The V_Cu^0 defect in Ca2Cu2Ag (space group C2/c, no. 15) (Cu-rich) was studied in r2SCAN meta-GGA, where its energy of formation equals 0.40 eV. Within r²SCAN+SOC, a neutral V vacancy in Hf2Nb2VC5 (space group R-3m) (40-atom cell, from the pure elements) (remark: doubtful: it includes the strain energy of another functional's geometry) is found to have an energy of formation of 4.88 eV. The V_S^0 defect (site 4 of 6) in MgCd4HgS6 (space group Cm, no. 8) (36-atom cell, from the pure elements) was studied in HSE06 hybrid DFT, where its energy of formation equals 2.29 eV. The V_As^0 defect in TlAsSe3 (space group P21, no. 4) (40-atom cell, from the pure elements) was studied in DFT (PBEsol), where its energy of formation equals 0.82 eV.